When YNi2Al3 (space group P6/mmm) is calculated with DFT-r2SCAN, the volume of the conventional unit cell (18 atoms) is 282.2 Å³.
We ran DFT-r2SCAN on titanium cobalt boride (TiCoB) (space group P-62m) and found that its volume of the conventional unit cell (Z = 3) is 90.99 Å³.
When Tl5Sb10As3S22 (space group P1) is calculated with r2SCAN+rVV10, the volume of the conventional unit cell is 1040 Å³, the number of formula units Z is 1 and the volume per atom is 26.00 Å³.
When indium gallium sulfide (InGaS3) (space group P63/mmc) is calculated with MACE-MPA-0 (machine-learned potential), the volume of the conventional unit cell is 215.1 Å³ and the number of atoms in the cell is 10.
We ran r2SCAN+U on lithium manganese palladium oxide (LiMnPd2O4) (space group Cccm) and found that its volume of the conventional unit cell is 369.3 Å³ and its number of atoms in the cell is 32.
When Mg3CrTa3N8 (space group R-3m) is calculated with DFT-r2SCAN, the volume of the conventional unit cell (hexagonal axes) is 487.4 Å³ and the number of atoms in the cell is 45.
When intermetallic Pd2CuAl (space group P4/mmm) is calculated with DFT-r2SCAN, the volume of the conventional unit cell is 54.30 Å³, the number of formula units Z is 1 and the volume per atom is 13.58 Å³.
We ran r2SCAN+D3(BJ) on magnesium cadmium zinc sulfide (MgCdZn5S7) (space group R3m) and found that its volume of the conventional unit cell (hexagonal axes, Z = 3) is 858.6 Å³.
We ran DFT-PBEsol on LaNi2Si2 (space group I4/mmm) and found that its volume of the conventional unit cell (Z = 2) is 158.7 Å³ and its volume per atom is 15.87 Å³.
When ZnCrP2O7 (space group P21/c) is calculated with r2SCAN+U, the volume of the conventional unit cell (44 atoms) is 506.9 Å³.
When ordered Cd0.75Hg0.25Se0.25Te0.75 (space group Cm) is calculated with DFT-r2SCAN, the volume of the conventional unit cell (16 atoms) is 539.8 Å³.
When Ca2YS3 (space group P-3m1) is calculated with HISS, the volume of the conventional unit cell is 132.5 Å³, the number of formula units Z is 1 and the volume per atom is 22.09 Å³.
When intermetallic Ta8Ag3Au (space group P1) is calculated with DFT-r2SCAN, the volume of the conventional unit cell is 214.4 Å³ and the number of formula units Z is 1.
When strontium nickel oxide (Sr2Ni3O8) (space group C2/m) is calculated with r2SCAN+rVV10, the volume of the conventional unit cell is 309.1 Å³, the number of atoms in the cell is 26 and the volume per atom is 11.89 Å³.
When yttrium palladium zinc oxide (Y2PdZnO6) (space group R-3) is calculated with MACE-MPA-0 (machine-learned potential), the volume of the conventional unit cell (hexagonal axes) is 370.4 Å³ and the number of atoms in the cell is 30.
When CrB-type ScSi is calculated with mBEEF, the volume of the conventional unit cell is 144.4 Å³ and the number of formula units Z is 4.
When Sm4N2S3 (space group C2/m) is calculated with DFT-r2SCAN, the volume of the conventional unit cell (Z = 2) is 410.8 Å³.
We ran optPBE-vdW on TiWGe2Si2 (space group F222) and found that its volume of the conventional unit cell (Z = 4) is 362.7 Å³.
We ran DFT-PBEsol on Ba2Cu2AsSbF2 (space group P4mm) and found that its volume of the conventional unit cell is 168.7 Å³ and its number of atoms in the cell is 8.
When manganese zinc selenide (MnZnSe2) (space group R-3m) is calculated with DFT-PBEsol (remark: not the ground state), the volume of the conventional unit cell (hexagonal axes) is 222.9 Å³ and the number of atoms in the cell is 12.
When ordered Si0.5Ge0.5 (space group P63/mmc) is calculated with DFT-PBE, the volume of the conventional unit cell is 73.33 Å³, the number of atoms in the cell is 4 and the volume per atom is 18.33 Å³.
We ran PBE0 on KGeO6I (space group P312) and found that its volume of the conventional unit cell (Z = 1) is 132.5 Å³.
When GaAl2As2P (space group Cm) is calculated with GFN1-xTB (tight binding), the volume of the conventional unit cell (12 atoms) is 265.0 Å³.
When Cu3Au2Ag3Sn4 (space group P2/m) is calculated with SevenNet-0 (machine-learned potential), the volume of the conventional unit cell is 231.2 Å³ and the number of formula units Z is 1.